{"formula": "AsGaSZn", "sg": "R3m", "case": "Cr_Ga", "xc": "r²SCAN, against HSE06's band edges", "defect's donor level, below the conduction-band bottom [eV]": 1.65, "defect's acceptor level, above the valence-band top [eV]": 1.26, "defect's deepest level, from the nearer band edge [eV]": 0.66}
{"formula": "ordered BeSiAs1.5P0.5", "sg": "C2", "case": "Fe_Si", "xc": "r²SCAN, against HSE06's band edges", "defect's donor level, below the conduction-band bottom [eV]": 1.40, "defect's acceptor level, above the valence-band top [eV]": 0.22, "defect's deepest level, from the nearer band edge [eV]": 0.22}
{"formula": "Ga3O14SbSi2Sr3", "sg": "P321", "case": "N_i", "xc": "r²SCAN, against HSE06's band edges", "defect's donor level, below the conduction-band bottom [eV]": 3.31, "defect's acceptor level, above the valence-band top [eV]": 3.26, "defect's deepest level, from the nearer band edge [eV]": 2.25}
{"formula": "AgCu2NbSe4", "sg": "P-42m", "case": "H_i", "xc": "r²SCAN, against HSE06's band edges", "defect's donor level, below the conduction-band bottom [eV]": 0.99, "defect's acceptor level, above the valence-band top [eV]": 1.20, "defect's deepest level, from the nearer band edge [eV]": 0.99, "formation energy of interstitial H⁺ at the valence-band top [eV]": 1.18}
{"formula": "BaGeLi2S4", "sg": "I-42m", "case": "P_S", "xc": "r²SCAN, against HSE06's band edges", "defect's donor level, below the conduction-band bottom [eV]": 2.65, "defect's acceptor level, above the valence-band top [eV]": 1.62, "defect's deepest level, from the nearer band edge [eV]": 1.62, "defect's classical barrier to capture [eV]": 0.76}
{"formula": "Ca2O3Sr", "sg": "Immm", "case": "Ru_i", "xc": "r²SCAN, against HSE06's band edges", "defect's donor level, below the conduction-band bottom [eV]": 2.30, "defect's acceptor level, above the valence-band top [eV]": 3.86, "defect's deepest level, from the nearer band edge [eV]": 2.46}
{"formula": "AgCuBeSiTe4", "sg": "P2", "case": "interstitial H", "xc": "r²SCAN, against HSE06's band edges", "defect's donor level, below the conduction-band bottom [eV]": 0.92, "defect's deepest level, from the nearer band edge [eV]": 0.53, "defect's acceptor level, above the valence-band top [eV]": 0.53, "formation energy of interstitial H⁺ at the valence-band top [eV]": 1.27}
{"formula": "Ga3AlP4", "sg": "I-42m", "case": "V on Ga's site", "xc": "r²SCAN, against HSE06's band edges", "defect's donor level, below the conduction-band bottom [eV]": 2.14, "defect's acceptor level, above the valence-band top [eV]": 1.83, "defect's deepest level, from the nearer band edge [eV]": 0.45}
{"formula": "monoclinic HfO2", "sg": "P21/c", "case": "interstitial P", "xc": "r²SCAN, against HSE06's band edges", "defect's donor level, below the conduction-band bottom [eV]": 1.63, "defect's acceptor level, above the valence-band top [eV]": 4.05, "defect's deepest level, from the nearer band edge [eV]": 2.73}
{"formula": "Ag2HgSiTe4", "sg": "I-42m", "case": "Zn_i", "xc": "a hydrogen-like model (on r²SCAN's band mass)", "remark": "a hydrogen-like estimate", "defect's donor level, below the conduction-band bottom [eV]": 0.00, "defect's deepest level, from the nearer band edge [eV]": 0.02}
{"formula": "tetragonal palladium sulfide", "case": "Al_Pd", "xc": "a hydrogen-like model (on r²SCAN's band mass)", "remark": "a hydrogen-like estimate", "defect's donor level, below the conduction-band bottom [eV]": 0.02, "defect's deepest level, from the nearer band edge [eV]": 0.02}
{"formula": "BeCu2SiTe4", "sg": "I-4", "case": "H_i", "xc": "r²SCAN+rVV10, against HSE06's band edges", "defect's donor level, below the conduction-band bottom [eV]": 1.00, "defect's acceptor level, above the valence-band top [eV]": 0.35, "defect's deepest level, from the nearer band edge [eV]": 0.35, "formation energy of interstitial H⁺ at the valence-band top [eV]": 1.57}
{"formula": "MgHgSi2As4", "sg": "I-4", "case": "interstitial H", "xc": "r²SCAN, against HSE06's band edges", "defect's donor level, below the conduction-band bottom [eV]": 0.45, "defect's deepest level, from the nearer band edge [eV]": 0.45, "defect's acceptor level, above the valence-band top [eV]": 1.03, "formation energy of interstitial H⁺ at the valence-band top [eV]": 0.65}